Simulation summary

tetragonal CdZnTe2 (space group P-4m2); r2SCAN+rVV10; volume of the unit cell 124.9 Å³; number of formula units Z 1
orthorhombic KLaHf2O6 (space group Amm2); MACE-MPA-0+D3(BJ) (machine-learned potential); volume of the unit cell 277.1 Å³; number of formula units Z 2
monoclinic Co3Cu4Ni (space group Pm); EAM (force field); volume of the unit cell (8 atoms) 91.31 Å³
tetragonal Li2ZnGeO4 (space group I-4); r2SCAN+rVV10; volume of the unit cell 170.4 Å³; number of atoms in the cell 16
rhombohedral Y4C2Te (space group R-3m); r2SCAN+rVV10; volume of the unit cell (hexagonal axes, 21 atoms) 480.9 Å³; volume per atom 22.90 Å³
monoclinic Li4C3 (space group C2/m); DFT (r2SCAN); volume of the unit cell (14 atoms) 136.8 Å³; volume per atom 9.770 Å³
cubic PuPt2 (space group Fd-3m); MACE-MPA-0 (machine-learned potential); volume of the unit cell 463.4 Å³; number of atoms in the cell 24
Sn5Ge4Si (space group Cm); PET-OMat-S (machine-learned potential); volume of the unit cell 587.3 Å³; number of atoms in the cell 20; volume per atom 29.36 Å³